{"compound": "Pt2CoO6", "space_group": "P-31m", "method": "DFT-PBEsol", "remark": "other calculations of this phase find no net moment", "magnetic moment per formula unit [μB]": 3.96}
{"compound": "NiFe", "space_group": "I41/amd", "method": "LAK", "total magnetic moment [μB/formula unit]": 3.73}